DFT results

## La3LuCu2O8 in P4mm
r2SCAN results
total magnetic moment per atom: 0.00 μB per atom

## ordered LuI0.5Br2.5 in F222
r2SCAN results
total magnetic moment per atom: 0.00 μB per atom

## MgAl2Se4 in P-3m1
r²SCAN+rVV10 results
total magnetic moment per atom: 0.00 μB per atom

## CuWO4 in P-1
r²SCAN+U results
total magnetic moment per atom: 0.00 μB per atom

## HfFe5 in F-43m, +1.2% uniaxial strain along [110]
OFR2 results
total magnetic moment per atom: 1.85 μB per atom

## Sc2NbCo5Si2 in P4/mbm
r2SCAN results
total magnetic moment per atom: 0.34 μB per atom

## AuAl3P2Te2 in P-4m2
r²SCAN+rVV10 results
total magnetic moment per atom: 0.00 μB per atom

## CeRh3B in Pm-3m
r2SCAN results
total magnetic moment per atom: 0.03 μB per atom

## Cs2PdIrO4 in Amm2
r2SCAN results
total magnetic moment per atom: 0.00 μB per atom

## Sr5Nb4O15 in P-3c1
r²SCANh results
total magnetic moment per atom: 0.00 μB per atom

## GdCrTeO6 in P-31c
r²SCAN+U results
total magnetic moment per atom: 0.00 μB per atom

## ordered LiAgZnGe0.5Si0.5O4 in P2_1
HSE06 results
total magnetic moment per atom: 0.00 μB per atom

## ZrFe4Si2 in Pnnm
r2SCAN results
total magnetic moment per atom: 1.33 μB per atom

## Ca3RhBi3 in Cmcm
r2SCAN results
total magnetic moment per atom: 0.00 μB per atom

## FeCo4Pt6Zn in Pmm2
vdW-DF2 results
total magnetic moment per atom: 0.95 μB per atom

## Y7IrSe5 in Cmc2_1
r²SCAN+rVV10 results
total magnetic moment per atom: 0.03 μB per atom

## Pb2Sb2Te5 in P-3m1
HSE06+D3 results
total magnetic moment per atom: 0.00 μB per atom

## spinel CuRh2S4 in Fd-3m
r2SCAN results
total magnetic moment per atom: 0.00 μB per atom

## MgPt5P in P4/mmm
r2SCAN results
total magnetic moment per atom: 0.00 μB per atom

## Cs2SnO3 in Cmcm
HSE06 results
total magnetic moment per atom: 0.00 μB per atom

## MnCoAs4 in P2/m
PBEsol results
total magnetic moment per atom: 0.14 μB per atom

## LiSrCu2Sb2 in P-3m1
r2SCAN results
total magnetic moment per atom: 0.00 μB per atom

## Sr5Bi3N in I4/mcm
r²SCAN+rVV10 results
total magnetic moment per atom: 0.00 μB per atom

## Mo2Cr in P-3m1
r2SCAN results
total magnetic moment per atom: 0.00 μB per atom

## TiNi2Al3 in P4/mmm
r2SCAN results
total magnetic moment per atom: 0.00 μB per atom

## Y2CrPt3Si4 in P-4m2
r²SCAN+rVV10 results
total magnetic moment per atom: 0.27 μB per atom

## SrUTaO6 in P-31c
r²SCAN+U results
total magnetic moment per atom: 0.11 μB per atom

## SrTeSe3 in Pnma
r²SCAN+rVV10 results
total magnetic moment per atom: 0.00 μB per atom

## Tl2HgUBr6 in P1
r²SCAN+U results
total magnetic moment per atom: 0.20 μB per atom

## Cs2KPa3S8 in Cm
r²SCAN+rVV10 results
total magnetic moment per atom: 0.14 μB per atom

## La6YCd in P-6
r2SCAN results
total magnetic moment per atom: 0.00 μB per atom

## CrRh2Pt in P4/mmm
r2SCAN results
total magnetic moment per atom: 0.00 μB per atom